According to DFT-r2SCAN, Zn2GaV3O11 (P-1) has a volume of the unit cell of 407.7 Å³ and a number of atoms in the cell of 34. At the DFT-HSE06 level, NbNi2Zn3 (P4/mmm) shows a volume of the unit cell of 79.20 Å³ and a number of atoms in the cell of 6. According to DFT-PBEsol, Na$_{2}$HgCl$_{3}$ (#164) has a volume of the unit cell of 141.1 Å³ and a number of formula units Z of 1. At the DFT-PBEsol level, HfTaNb$_{2}$C$_{4}$ (#12) shows a volume of the unit cell of 180.1 Å³, a number of formula units Z of 2 and a volume per atom of 11.26 Å³. According to r2SCAN+rVV10, C18H28CuF2N4O6 (P-1) has a volume of the unit cell (Z = 1) of 528.0 Å³. At the r2SCAN+rVV10 level, Sc$_{6}$In$_{3}$O$_{2}$ (#139) shows a volume of the unit cell of 439.1 Å³ and a number of formula units Z of 2. According to DFT-PBE, HfPt$_{3}$Si$_{4}$ (#6) has a volume of the unit cell of 130.4 Å³, a number of atoms in the cell of 8 and a volume per atom of 16.30 Å³. At the DFT-r2SCAN level, Ti$_{4}$NbN$_{5}$ (#166) shows a volume of the unit cell (hexagonal axes) of 291.9 Å³ and a number of formula units Z of 3. At the r2SCANh level, AuGa$_{15}$As$_{15}$I (#8) shows a volume of the unit cell (Z = 2) of 1489 Å³. According to rVV10, HfNbS4 (P-3m1) has a volume of the unit cell (12 atoms) of 255.7 Å³ and a volume per atom of 21.31 Å³. According to PET-OMAD-S (machine-learned potential), ordered BiSb$_{0.25}$As$_{0.75}$ (#160) has a volume of the unit cell (hexagonal axes, 24 atoms) of 692.0 Å³ and a volume per atom of 28.83 Å³. At the DFT-HSE06 level, HfSn$_{3}$S$_{8}$ (#3) shows a volume of the unit cell of 263.8 Å³ and a number of formula units Z of 1. At the SevenNet-l3i5 (machine-learned potential) level, NiPd$_{3}$Pt$_{2}$Si$_{3}$ (#38) shows a volume of the unit cell of 253.8 Å³ and a number of atoms in the cell of 18. According to DFT-PBE, SrCaMoWO$_{8}$ (#82) has a volume of the unit cell of 345.4 Å³ and a number of formula units Z of 2. At the DFT-PBEsol level, Ba$_{2}$SrSc (#216) shows a volume of the unit cell (16 atoms) of 693.7 Å³. According to optB86b-vdW, Lu2SnI2 (P-3m1) has a volume of the unit cell of 165.8 Å³ and a number of formula units Z of 1. At the DFT-PBEsol level, NiPdIn$_{2}$ (#25) shows a volume of the unit cell (Z = 3) of 192.8 Å³. According to DFT-r2SCAN, Mn$_{2}$Bi$_{3}$ (#167) has a volume of the unit cell (hexagonal axes) of 796.8 Å³ and a number of atoms in the cell of 30. At the rVV10 level, Pd$_{5}$BiSe$_{2}$ (#139) shows a volume of the unit cell (16 atoms) of 319.4 Å³ and a volume per atom of 19.96 Å³. At the DFT (LDA) level, In$_{2}$Ga$_{2}$S$_{3}$Se (#156) shows a volume of the unit cell of 188.8 Å³ and a number of atoms in the cell of 8. According to r2SCAN+rVV10, Cs$_{2}$Pd$_{3}$S$_{4}$ (#69) has a volume of the unit cell (Z = 4) of 932.8 Å³ and a volume per atom of 25.91 Å³. At the r2SCAN+rVV10 level, W$_{8}$SnBi (#123) shows a volume of the unit cell (Z = 3) of 549.3 Å³ and a volume per atom of 18.31 Å³. At the DFT-r2SCAN level, CaAu$_{5}$Si (#123) shows a volume of the unit cell (Z = 1) of 132.1 Å³. At the DFT-r2SCAN level, Hf$_{3}$Ti$_{4}$Fe$_{16}$Sb (#215) shows a volume of the unit cell of 332.9 Å³ and a number of formula units Z of 1.